Computed values

HSE06 + SOC predicts that negative charge carriers (e⁻) in TlSe-type In0.5Ga0.5Te has a highest power factor normalised by the relaxation time at room temperature of 8.2 ×10¹⁰ W/(m K² s), a highest power factor normalised by the relaxation time at 600 K of 25 ×10¹⁰ W/(m K² s) and a highest power factor normalised by the relaxation time at 900 K of 43 ×10¹⁰ W/(m K² s).
r2SCAN predicts that amorphous Ge5Se95 (remark: a learned potential made the glass) has a static dielectric constant of 8.285.
r²SCAN+rVV10 predicts that W2Ta2O11 [R-3m] has an electron affinity (EA) of a single layer of 5.79 eV, a geometric thickness of one layer (without vdW radii) of 9.13 angstrom, a strain ε of the layer when freed from the bulk of 0.6 %, an interlayer spacing in the crystal of 8.33 angstrom and a nearest atom-pair distance across the interlayer gap of 3.17 angstrom.
r²SCAN and r²SCAN+rVV10 predicts that Ge3Te2Se [P3m1] (remark: signs depend on the cell's orientation) has an electronic contribution to the Pockels coefficient r51 of 6.07 pm/V, an electronic contribution to the Pockels coefficient r22 of -4.40 pm/V, an electronic contribution to the Pockels coefficient r13 of 4.81 pm/V and an electronic contribution to the Pockels coefficient r33 of 0.40 pm/V.
r2SCAN gives Ag2LiAsS4 [I-42m] a ΔEf of -0.4 eV per atom.
MS0 predicts that In4N3P [Cc] has a ΔEf of 0.1 eV per atom.
r²SCAN+rVV10 with HSE06 band edges predicts that a sulfur-on-germanium antisite defect (S_Ge) in orthorhombic GeS2 [Fdd2] (16b site (0.12, 0.11, 0.27)) (remark: further charges may be stable) has a no-phonon line energy for hole trapping by the defect in charge state -1 of 2.19 eV, a lattice relaxation energy for hole capture by the -1 charge state of 1.00 eV, a photoluminescence peak energy for radiative recombination of a valence-band hole with the defect in charge state -1 of 1.19 eV and an emission FWHM at room temperature for hole capture in charge state -1 of 0.55 eV.
HSE06 + SOC predicts that mobile holes (h⁺) in SnGe2F8 [C2/m] has a Seebeck coefficient α for a doping density of 1e+18/cm³ at 900 K of 804 uV/K, a Seebeck coefficient α for a doping density of 1e+19/cm³ at 900 K of 606 uV/K, a Seebeck coefficient α for a doping density of 1e+20/cm³ at 900 K of 408 uV/K and a Seebeck coefficient α for a doping density of 1e+21/cm³ at 900 K of 208 uV/K.
r2SCAN gives In2RuSc [Cmcm] an absolute value of eQV_zz/h at the ruthenium nucleus of 88.9 MHz, a frequency of the uppermost Ru NQR line of 26.5 MHz, an electric field gradient (EFG) Vzz at indium nuclei of -13.7 ×10²¹ V/m², a (Vxx − Vyy)/Vzz at the In site of 0.03, an absolute value of eQV_zz/h at the indium nucleus of 255 MHz and a frequency of the uppermost In NQR line of 42.6 MHz.
r²SCAN+rVV10 with HSE06 band edges gives a hexagonal Mg (0001) contact on rhombohedral RbLuO2 (10-14) (remark: this method failed a lab check: a barrier's change between two metals on one substrate) an electron injection barrier of 1.83 eV and a hole injection barrier of 3.34 eV.
r2SCAN gives the V2TiN3(01-15) surface [R-3m] a WF of 3.9 eV.
r2SCAN predicts that PdRh2B2 [Cc] has a density of states at the Fermi energy of 0.30 per eV per atom.
r²SCAN+rVV10 predicts that EuRb2Br5 [Pnma] has an energy above the convex hull of 0.0 meV atom⁻¹, an atomization energy per atom of 3.41 eV per atom and a theoretical density of 4.52 g/cm³.
r2SCAN gives Zn7Cu2Sc3 [R-3m] a free-carrier plasma energy without interband screening of 4.94 eV, a smallest principal Drude plasma energy ħω_p of 4.64 eV, a ħω of the lowest plasmon of 12.85 eV, a −ε′/ε″ (633 nm) of 0.78, an αs (opaque sample) of 35 % and a luminous transmittance T_lum for a 10 nm thin film of 46 %.
r²SCAN+rVV10 gives amorphous As-Se-Te (36 at.% Se and 26 at.% Te, balance As) (remark: a learned potential made the glass; its conductivities tend to be high) a Cahill-Watson-Pohl minimum thermal conductivity at room temperature of 0.25 W/(m K), a high-temperature k_min from the Cahill model of 0.25 W/(m K), a longitudinal speed of sound of 2.15 km/s and a transverse acoustic velocity of 1.13 km/s.
r²SCAN+U gives CuGaO5As [Pnma] a magnetization M of 0.0 μ_B/atom.
HSE06 predicts that FePd5Au2 [I4/mmm] has a near-Fermi-level density of states (DOS, window half-width ≈ 0.4 eV) of 0.485 states/eV per atom and a highest spin magnetic moment among all atomic sites of 3.922 μ_B.
r2SCAN predicts that AuMn2C [R-3m] has a partial DOS of Mn 3d states at EF per eV and Mn atom of 0.47, a partial DOS of Au 5d states at EF per eV and Au atom of 0.077 and a partial DOS of C 2p states at EF per eV and C atom of 0.059.
r²SCAN shifted to the HSE06 gap gives La2MnAlS6 [P21/c] a refractive index at 589 nm in a direction 46° from the a axis of 2.87, a n (λ = 589 nm, E at 21° to b) of 2.84 and a principal index of refraction at λ = 589 nm with vibration direction 8° from c of 3.13.
r2SCAN gives MgGe3Te4 [R3m] (carriers: holes, per-atom: 0.05) a superconducting Tc at 0.05 holes/atom (r2SCAN) of 0.6 K, a r2SCAN superconducting transition temperature from anisotropic theory with 0.05 holes per atom of 0.6 K, a r2SCAN electron-phonon coupling constant λ at a doping of 0.05 holes per atom of 0.43 and an ω_log (r2SCAN, 0.05 holes/atom) of 9.4 meV.
r2SCAN gives Ir4La2Ge3As [P-4m2] a partial DOS of As 4p states at EF per eV and As atom of 0.13.
r²SCAN with HSE06's shift gives amorphous Al21.3Hf16.1O59.5N3.1 (remark: a learned potential made the glass) a theoretical Tauc bandgap Eg of 5.248 eV and an index of refraction at 633 nm of 1.915.
r2SCAN predicts that AgLi3Cl4 [R3m] (-1% (0001) biaxial strain) has a total energy per atom referenced to zero strain of 0.511 meV atom⁻¹ and a mean in-plane stress (negative in compression) of -0.380 GPa.
r2SCAN gives Ru3Ir on amorphous ZrO2 (remark: a learned potential made the glass; this method failed a lab check: effective work function on HfO₂) an effective work function (EWF) of 4.592 eV.
r2SCAN gives Fe2Nb3 [P4/mmm] an absorptive part of the interband relative permittivity at 0.5 eV of 103, an absorptive part of the interband relative permittivity at 0.75 eV of 72, an absorptive part of the interband relative permittivity at 1 eV of 56, an absorptive part of the interband relative permittivity at 1.25 eV of 38, an absorptive part of the interband relative permittivity at 1.5 eV of 28 and an absorptive part of the interband relative permittivity at 2 eV of 23.
r²SCAN+rVV10 gives La4SrAs5 [Immm] a L* of 59, a CIELAB a* of -1, a yellowness (b*) of 1 and a C* (CIELAB color) of 1.
r²SCAN+U shifted to the HSE06 gap predicts that CaFe4P4O16 [P1] has a refractive index at 589 nm in a direction 40° from the a axis of 1.65, a n (λ = 589 nm, E at 38° to b) of 1.68 and a principal index of refraction at λ = 589 nm with vibration direction 43° from c of 1.69.
PET-MAD-S 1.6 (machine-learned potential) predicts that CuRb2Po2 [Ibam] (+0.5% (001) biaxial strain) has a total energy per atom referenced to zero strain of 0.174 meV atom⁻¹ and a mean in-plane stress (negative in compression) of 0.147 GPa.
r2SCAN predicts that HfGe [Fm-3m] has a density of states at the Fermi level with spin-orbit coupling of 0.22 per eV per atom.
r²SCAN+U predicts that V2In4Fe8SrO24 [P-3m1] has a theoretical band gap of 2.1 eV.
DD-RSH-CAM with spin-orbit coupling gives AgCuZnSiTe4 [I-4] a theoretical excess of the smallest direct bandgap over the fundamental bandgap at the DD-RSH-CAM level of 0.00 eV.
r2SCAN predicts that W2RuSe4 [P-1] has an electron band mass of 1.10 m0.